Calculated properties

ZnCN2 [R-3m] by rev-vdW-DF2 (remark: doubtful) -> hole mass (harmonic mean over directions) 0.883 m_e
Rb2PaBr4Cl2 [C2/m] by r²SCAN+rVV10 -> net moment 0.11 μB per atom
PbTi2O5 [Pmmn, No. 59], free holes by HSE06+SOC -> highest power factor over relaxation time (300 K) 10 ×10¹⁰ W/(m K² s), highest power factor over relaxation time (600 K) 22 ×10¹⁰ W/(m K² s), highest power factor over relaxation time (900 K) 30 ×10¹⁰ W/(m K² s)
V2O3F3 [P1, No. 1] by HSE06 -> theoretical band gap 2.62 eV
Pd2Cu [P-3m1], (0001) surface by r2SCAN -> surface energy 1.30 J/m²
MgZnSeS [P3m1] by r2SCAN -> mean on site force constant (Mg) 109 N/m, mean on site force constant (Zn) 99 N/m, mean on site force constant (Se) 128 N/m, mean on site force constant (S) 135 N/m
K2Ge3Cl8 [C2/m] by r²SCAN+rVV10 -> mean electron mass 0.72 electron masses
ScMnPt2 [I4/mmm, No. 139], lattice parameters set to TiMnPt2 values by PBEsol -> lowest optical phonon at the zone centre (negative if imaginary) 117.1 cm⁻¹
Sr2TiNbO6 [C2/m, No. 12] by r²SCAN+U -> log moment slope with log volume 8.20, hydrostatic bulk modulus 179 GPa
Zr3NiAl2N [Fd-3m, No. 227] by r2SCAN -> mean Bader charge (Zr) 1.35 e, mean Bader charge (Ni) -2.44 e, mean Bader charge (Al) 0.16 e, mean Bader charge (N) -1.94 e
BaAu2Ge2 [I4/mmm, No. 139] by r2SCAN -> energy of formation -0.52 eV per atom
CuPt-type In0.5Ga0.5P by r2SCAN -> field gradient Vzz (In) 0.70 ×10²¹ V/m², field gradient's asymmetry (In) 0.00, quadrupole coupling size (In) 13.0 MHz, highest NQR line (In) 2.17 MHz, field gradient Vzz (Ga) -1.43 ×10²¹ V/m², field gradient's asymmetry (Ga) 0.00
Rb2NaNbSe4 [Fddd, No. 70] by r²SCAN+rVV10 -> mean Bader charge (Rb) 0.83 e, mean Bader charge (Na) 0.84 e, mean Bader charge (Nb) 1.66 e, mean Bader charge (Se) -1.04 e
CsCdP3O9 [Pnma, No. 62], temp. 300 K by r2SCAN -> frequency below which heat is carried (50%) 36 cm-1
Ag2Cu2TeO6 [C2/m, No. 12], temp. 600 K by r2SCAN -> lattice thermal conductivity (a) 2.0 W/(m K), lattice thermal conductivity (b) 3.5 W/(m K), lattice thermal conductivity (c) 3.0 W/(m K)
Ag(AsF6)F [Imma] by HSE06 -> theoretical band gap 3.03 eV
rhombohedral perovskite BiAlO3, neutral missing bismuth atom, μ_Bi at the Bi-rich limit by r2SCAN -> defect formation energy 6.54 eV
Sr2AlRuO6 [Fm-3m] by HSE06 -> theoretical band gap 1.87 eV
Mg2PdSi [R3m, No. 160] by r2SCAN -> nearest neighbours (Pd–Si) 2.49 Å, nearest neighbours (Mg–Pd) 2.75 Å, nearest neighbours (Mg–Si) 2.79 Å
ordered zinc blende In0.5Ga0.5As, interstitial germanium (Ge_i) diffusion, +2 charge state by RPA+ on HSE06's orbitals (remark: The program warned of gap_may_close) -> migration barrier (within the (0 0 1) plane) 1.01 eV
Bi2Hg3S2Cl8 [C2/m, No. 12] by r²SCAN+rVV10 and r²SCAN -> electron Frohlich coupling 4.85, electron polaron binding 116 meV, hole Frohlich coupling 5.91, mean longitudinal polar phonon 22 meV
Rh3PdPt4 [I4/mmm, No. 139] by r2SCAN -> interband ε2 (3 eV) 13, interband ε2 (5 eV) 4.4
interface between TiRe and GaSb(001) by r2SCAN -> interface energy 0.43 J/m²
Sr2PtHfO6 [C2/m, No. 12], free holes by r²SCAN+SOC -> Seebeck coefficient at 300 K (doping 1e+18 per cm³) 740 μV/K, Seebeck coefficient at 300 K (doping 1e+19 per cm³) 542 μV/K, Seebeck coefficient at 300 K (doping 1e+20 per cm³) 345 μV/K, Seebeck coefficient at 300 K (doping 1e+21 per cm³) 158 μV/K